- K2Na2PBr (P4mm): PET-MAD-S 1.6 (machine-learned potential) unit cell volume 184.8 Å³, number of formula units Z 1